DFT results

r2SCAN+rVV10 gives a-Se<sub>58</sub>Ga<sub>29</sub>Ge<sub>13</sub> (remark: a learned potential made the glass) a specific mass of 4.68 g/cm³.

r2SCAN+rVV10 gives K2Na(CO3)(HCO3)·2H2O in Pnma a maximum phonon frequency of 3507 cm^-1, a maximum ω<sub>LO</sub>(Γ) of 3507 cm^-1, a ⟨ω<sub>ph</sub>⟩ of 800 cm^-1, a Θ<sub>D</sub> from the first moment of the phonon DOS of 1536 K, a largest gap in the phonon spectrum of 1164 cm^-1 and a zero-point energy correction of 148.9 meV/atom.

r2SCAN gives trigonal Cs<sub>3</sub>NaPb<sub>2</sub>F<sub>9</sub> in P-3m1, trigonal an electronic density of states at the Fermi level N(E<sub>F</sub>) of 0.23 per eV per atom.

r2SCAN predicts that rhombohedral MgZrO<sub>3</sub> (magnesium zirconium trioxide) in R-3, rhombohedral has a mean atomic volume of 11.6 Å³ per atom.

r2SCAN gives hexagonal Ti<sub>6</sub>GaGe in P-6m2, hexagonal (remark: metallic, and in good metals electrons carry most of the heat) a Pugh's ductility index (B/G) of 3.91, a speed of longitudinal sound waves of 5.62 km s⁻¹, a transverse sound velocity of 2.46 km s⁻¹, a Debye velocity of 2.77 km s⁻¹, a θ<sub>Debye</sub> of 328 K and a κ<sub>L</sub>,min of 0.92 W/m-K.

r2SCAN predicts that trigonal SrMnPuO<sub>6</sub> in P-31c, trigonal has an energy above the convex hull of 62 meV/atom, a cohesive energy of 5.43 eV atom⁻¹, a volumetric mass density of 6.24 g/cm³ and a formation energy E<sub>f</sub> calculated with spin–orbit coupling (SOC) of -2.678 eV atom⁻¹.

r2SCAN+rVV10 predicts that NdGa<sub>2</sub> (10-12) on a BaMg<sub>2</sub>P<sub>2</sub> (10-11) substrate has a shortest distance across the interface of 2.74 Å and an interfacial dipole energy of 0.233 eV.

r2SCAN+U shifted to the HSE06 gap gives rhombohedral K<sub>2</sub>MnSnF<sub>6</sub> in R-3, rhombohedral an ordinary refractive index at 589 nm of 1.65 and a c-axis refractive index at 589 nm of 1.66.

r2SCAN with hybrid band edges gives the interface between Al<sub>2</sub>O<sub>3</sub> and 1L-WSe<sub>2</sub> (remark: a learned potential made the glass; this method failed its lab check) a hole barrier height of 4.154 eV.

r2SCANh gives monoclinic AcSiS<sub>3</sub> in P2<sub>1</sub>/c, monoclinic an E<sub>form</sub> of -1.75 eV atom⁻¹.

PET-OMat-S (machine-learned potential) gives cubic TiPd<sub>7</sub> in Fm-3m, cubic (+1.5% biaxial strain parallel to (001)) a mean atomic volume of 15.4 Å³ per atom.

r2SCAN+rVV10 with HSE06 band edges predicts that a film of GaGeTe (0001) on Zn<sub>3</sub>Mo<sub>2</sub>O<sub>9</sub> (001) has a valence-band offset (GaGeTe minus Zn<sub>3</sub>Mo<sub>2</sub>O<sub>9</sub>) of 2.40 eV and a conduction-band offset (GaGeTe minus Zn<sub>3</sub>Mo<sub>2</sub>O<sub>9</sub>) of -1.20 eV.

HSE06 predicts that a P<sub>Si</sub> center in tetragonal AgCuCdSiS<sub>4</sub> in I-4, tetragonal (remark: further charges may be stable) has a (+/-) charge transition level above the VBM of 1.92 eV and a (+/-) charge transition level below the CBM of 0.20 eV.

r2SCAN predicts that the (C<sub>O</sub> + F<sub>O</sub>) complex in beta-gallium sesquioxide in C2/m, monoclinic has a metastable (2+/+) charge transition level above the VBM of 0.81 eV, a metastable (+/0) charge transition level above the VBM of 2.13 eV and a metastable (0/-) charge transition level above the VBM of 2.35 eV.

r2SCAN predicts that tetragonal Cu<sub>2</sub>RhSn in P4/mmm, tetragonal has a Sn 5p orbital occupancy per atom of 2.9 and a centre of gravity of the occupied Sn 5p states with respect to the Fermi energy of -4.66 eV.

PBEsol predicts that tetragonal LaFe<sub>4</sub>Al<sub>8</sub> in I4/mmm, tetragonal (alternating spin-up and spin-down (110) planes) has a density of states within about 0.4 eV of the Fermi energy of 0.614 states/eV per atom, a maximum local spin moment of 1.461 μ_B and an energy difference E − E(FM start) of -1.46 meV per Fe atom.